| crystal | symmetry | system | method | remark | result | lab value |
|---|---|---|---|---|---|---|
| K4 O12 W3 Zn1 | P-1 | - | DFT-r2SCAN | - | energy above the ground-state hull 7 meV atom⁻¹; cohesive energy 5.45 eV/atom; density 4.53 g/cm^3; formation energy with SOC -2.297 eV/atom | - |
| Ra1 Se3 Sr2 | P-3m1 | (11-20) biaxial strain, ε = +1% | DFT-r2SCAN | - | frequency of the lowest Γ-point optical mode (negative values denote imaginary frequencies) 55.71 cm^-1; mean high-frequency relative permittivity 4.691; zero-frequency electronic refractive index (directional average) 2.166 | - |
| Li2 Sb2 Th1 | P-3m1 | - | r²SCAN+rVV10 | - | energy above the ground-state hull 10 meV atom⁻¹; cohesive energy 3.94 eV/atom; density 6.07 g/cm^3; formation energy with SOC -0.903 eV/atom | - |
| Hf3NiRh2Ga3 | P-62m | - | DFT-r2SCAN | - | optical dielectric constant (real part, 633 nm) 9.0; imaginary part of the relative permittivity at 633 nm 22 | - |
| Ag1 Au2 In1 | Pmmn | - | DFT-PBEsol | - | V/N 18 A^3/atom | - |
| Al4 Ga1 In3 P8 | Pm | neutral P vacancy defect (Vac_{P}) (site 3 of 8), 32-atom host supercell | DFT-PBEsol | - | calculated max. energy gap near E_F 0.432 eV; calculated HOMO-LUMO gap 0.000 eV | - |
| Ag1 Cu1 Rb2 Se4 Zn2 | C2/m | under uniaxial strain of -1.6% in the [100] direction | DFT-PBEsol | without LO-TO splitting | highest optical phonon frequency at Γ 315 cm^-1 | - |
| Al1 Au4 Mn1 | C2/m | - | DFT-r2SCAN | - | single-crystal elastic constant C46 2.7 GPa | - |
| Bi1 Se5 Sn4 | I4 | Mössbauer hyperfine parameters of 119Sn | r²SCAN+rVV10 | - | Sn isomer shift relative to CaSnO3 or SnO2 3.62 mm/s; quadrupole splitting (QS) at the Sn site 0.27 mm/s; Sn-site V_zz -3.26 ×10²¹ V/m²; Sn-site field-gradient asymmetry parameter 0.19 | - |
| SrCuP | P63/mmc | temperature: 300 | Boltzmann equation in r²SCAN | without scattering by electrons | lattice thermal conductivity (κ_xx + κ_yy + κ_zz)/3 at 300 K (r2SCAN, BTE) 7.00 W/(m K); r2SCAN BTE phonon thermal conductivity κ_ph in the direction of poorest heat conduction at 300 K 6.64 W/(m K); lattice thermal conductivity anisotropy ratio κ_max/κ_min at 300 K (BTE, r2SCAN) 1.08 | - |
| In9 La11 Rh4(110) | Cmmm | - | DFT-r2SCAN | - | work function Φ 2.8 eV | - |
| B1 Lu1 Pt3 | P4mm | spin polarisation off | DFT-r2SCAN | - | V/N 15 A^3/atom | - |
| Rb3Na3MnBr8 | R-3m | - | r²SCAN+U+rVV10 shifted to the HSE06 gap | - | lowest photon energy with direct absorption coefficient α_dir ≥ 1 μm⁻¹ 5.23 eV; calculated excess of the optical onset over the energy gap 0.68 eV; lowest photon energy with direct absorption coefficient α_dir ≥ 10 μm⁻¹ 5.88 eV; optical absorption coefficient for vertical transitions at a wavelength of 589 nm 0.00 per μm; ideal solar cell efficiency η (thickness L = 0.5 μm, direct absorption) 0.0 % | - |
| Sc5 Sn2 | C2/c | - | DFT-r2SCAN | - | plasma frequency ω_p 1.66 eV; root-mean-square Fermi velocity 1.72 ×10⁵ m/s; ρ_0 × λ 33.7 ×10⁻¹⁶ Ω m²; ω_p,min 1.51 eV; largest principal plasma frequency 1.83 eV; ρ_0λ along the best axis 29.7 ×10⁻¹⁶ Ω m² | - |
| P2 S1 | P2_1/m | - | r²SCAN+D3(BJ) | - | V/N 19 A^3/atom | - |
| Ca2 Ir4 Mg1 Sn3 | P-4m2 | - | DFT-r2SCAN | - | plasma frequency ω_p 3.58 eV; root-mean-square Fermi velocity 5.06 ×10⁵ m/s; ρ_0 × λ 20.1 ×10⁻¹⁶ Ω m²; ω_p,min 3.32 eV; largest principal plasma frequency 3.71 eV; ρ_0λ along the best axis 18.8 ×10⁻¹⁶ Ω m² | - |
| Ag1 Pd1 Sr3 | P2_1/c | - | DFT-r2SCAN | - | mean Sr Bader volume 26.1 Å^3; mean Pd Bader volume 47.5 Å^3; mean Ag Bader volume 47.7 Å^3 | - |
| Au2 Mo1 Ti2 | Cmmm | - | DFT-r2SCAN | - | optical dielectric constant (real part, 633 nm) 6.4; imaginary part of the relative permittivity at 633 nm 33 | - |
| Hf3Si–amorphous ZrO2 interface | - | - | DFT-r2SCAN | a learned potential made the glass; this method failed a lab check: effective work function on HfO₂ | effective work function of the metal on the dielectric 3.70 eV | - |
| B2 CoGa | - | - | DFT (LDA) | - | formation energy from the elements -0.4 eV/atom | formation enthalpy -71 kJ/mol (B2) |
| Al1 F5 Tl2 | Cmcm | n-type carriers | HSE06+SOC | - | thermopower at 600 K for a doping level of 1e+18 cm⁻³ -591 uV/K; thermopower at 600 K for a doping level of 1e+19 cm⁻³ -394 uV/K; thermopower at 600 K for a doping level of 1e+20 cm⁻³ -206 uV/K; thermopower at 600 K for a doping level of 1e+21 cm⁻³ -65 uV/K | - |
| Ag1 Pt2 | Cmmm | - | EAM (force field) | - | V/N 15 A^3/atom | - |
| In0.5Ga0.5As/AlAs0.375Sb0.625 on InP(001) | - | - | HSE06+SOC | - | conduction band offset (second layer relative to the first layer) 0.878 eV; valence band offset (first layer relative to the second layer) -0.116 eV; calculated band gap E_g of the first layer 0.652 eV; calculated band gap E_g of the second layer 1.41 eV | - |
| B10Co19Fe71 metallic glass | - | - | DFT-r2SCAN | a learned potential made the glass | density 7.717 g/cm^3; average CN 12.425; avg. bond length 2.514 Å; formation energy 0.060 eV/atom | - |